With MACE-MPA-0 (machine-learned potential), we obtain for trigonal HfSiC2 [P3m1] (remark: doubtful: it relaxed to a cell whose proportions differ from the given one's by over 8%) a lowest optical phonon at the zone centre (negative if imaginary) of 162.9 cm⁻¹.
Calculations on orthorhombic In4PdLa [Cmcm] with DFT-r2SCAN yield a magnetic moment of 0.0 μB/atom.
Calculations on substitutional Pb on the Si site (Pb_Si) in alpha-SrSi2 (1 in 16) with DFT-r2SCAN yield a lattice constant a of 6.623 Å, a mean distance from the doped site to its 3 nearest neighbours of 2.698 Å and a change in volume per atom of 3.673 %.
Calculations on cubic CrTe2 [Fd-3m] with DFT-PBE yield a density of 6.29 g/cm³, an energy above competing phases of 21 meV/atom, a cohesive energy of 3.15 eV/atom and a states at Fermi level of 0.63 per eV per atom.
Calculations on monoclinic InBiTe3 [C2/m] with r2SCAN+rVV10 yield a magnetic moment of 0.0 μB/atom.
With DFT-PBE, we obtain for tetragonal AuPt [P4/mmm] a bulk modulus of 194 GPa.
With DFT (LDA), we obtain for tetragonal ordered Cd0.5Zn0.5S [P-4m2] a volume of 21 Å³/atom.
With DFT-r2SCAN, we obtain for cubic perovskite NbSrO3 a spin polarisation of the current, negative for the minority spin of 0.0 %, a lowest plasma frequency of any direction of 4.83 eV, a highest plasma frequency of any direction of 4.83 eV, a resistivity times mean free path of 14.7 10⁻¹⁶ Ω m², a resistivity times mean free path, along the best axis of 14.7 10⁻¹⁶ Ω m² and a resistivity times mean free path, along the worst axis of 14.7 10⁻¹⁶ Ω m².
With PET-MAD-S 1.6 (machine-learned potential), we obtain for CdZnO2 [P-4m2] a volume of 14 Å³/atom.
Calculations on tetragonal PdLi2H2 [I4/mmm] with DFT-r2SCAN yield a highest vibration at Γ, without the longitudinal shift of 1809 cm⁻¹, a lowest optical vibration of 260 cm⁻¹ and a frequency of H in step with its own copies of 1056 cm⁻¹.
Calculations on H5O2F [P21] with r2SCAN+rVV10, at 0 K, by one route yield a spontaneous polarisation of 32.9 μC/cm².
With r2SCAN+U, we obtain for monoclinic LuFeO4H2 [Cc] a density of 6.40 g/cm³.
With r2SCANh, we obtain for rhombohedral OsRbCl6 [R-3] a largest atomic moment of 1.69 μB, a magnetisation of 0.00 T and a lead of parallel spins over the best other order of -18 meV per magnetic atom.
With a calculation of effective masses (r2SCAN on HSE06's structure, without spin-orbit coupling), we obtain for trigonal SnAlAsO6 [P312] a mean hole mass of 3.44 mₑ, a density-of-states mass of the electrons of 0.28 mₑ, an electron mass in the lightest direction of 0.27 mₑ, an electron mass in the heaviest direction of 0.29 mₑ, a density-of-states mass of the holes of 14.95 mₑ and a hole mass in the lightest direction of 1.38 mₑ.
With r2SCAN+U, we obtain for Sr3Mn2O6(O2) [Cm] a density of 5.17 g/cm³ and an energy above competing phases of 56 meV/atom.
With r2SCAN with independent particles and HSE06's gap, where absorption reaches 1 per μm, we obtain for monoclinic AlMg4NaP4 [C2/m] (gap: HSE06, wavelength: 450, thickness: 500) (remark: 0.37 eV above the gap) a photon energy at which absorption reaches 1 per μm of 1.84 eV.
Calculations on monoclinic TcY2Si2 [C2/m] with DFT-r2SCAN yield a magnetic moment of 0.0 μB/atom.
Calculations on CuPt-ordered GaP0.5As0.5 (+1.5% biaxial strain in the (11-20) plane) with DFT-PBEsol yield a lowest optical phonon at the zone centre (negative if imaginary) of 69.20 cm⁻¹.
Calculations on Li2CrO3 [Fddd] with r2SCAN+U yield a volume of 8 Å³/atom.
With DFT-PBE, we obtain for TiWC [R3m] a formation energy of -0.4 eV/atom.
Calculations on full-Heusler SnNi2Lu with DFT-PBEsol yield a mean linear thermal expansion at 300 K in the full quasi-harmonic approximation by PBEsol of 17.0 10⁻⁶/K and a share of the other modes' expansion at 300 K that stiffening modes cancel, by PBEsol of 0.0 %.
Calculations on cubic K2Te [Fm-3m] (+2% biaxial strain in the (001) plane, other dimensions held) with GW (G₀W₀@PBEsol) yield a calculated band gap of 3.5 eV.
Calculations on cubic Sn2Pd [Fm-3m] with isotropic Eliashberg theory in PBEsol yield a superconducting temperature by isotropic Eliashberg theory of 0.3 K. In experiments on Sn2Pd (phase not stated), the superconducting temperature is 3.34 K.
Calculations on hexagonal RuZr2Si [P63/mmc] with PET-MAD-S 1.6 (machine-learned potential) yield a bulk modulus of 128 GPa.